Simulation summary

Be$_4$Si$_3$CN$_8$ in C2 by DFT (r2SCAN) => lowest ω$_{opt}$(Γ) (< 0 if imaginary) 202.7 cm-1, average high-frequency dielectric constant 4.299, polarization-averaged long-wavelength refractive index 2.073
TaVSn$_2$ in I4mm, at 1 gigapascals by PET-OMAD-S (machine-learned potential) => lowest ω$_{opt}$(Γ) (< 0 if imaginary) 70.86 cm-1
Mn$_2$CoIn in P4mm by MACE-MPA-0 (machine-learned potential) => lowest ω$_{opt}$(Γ) (< 0 if imaginary) 112.4 cm-1
PdNiGa$_2$ in P4/mmm by DFT (PBEsol) => lowest ω$_{opt}$(Γ) (< 0 if imaginary) 91.83 cm-1, ρ$_{ab}$ (phonon-limited, 300 K) 23.24 μΩ cm, c-axis electron-phonon resistivity at 300 K 26.21 μΩ cm, electron-phonon mass enhancement parameter λ 0.846, mean free path l$_e$ of conduction electrons at 300 K 3.703 nm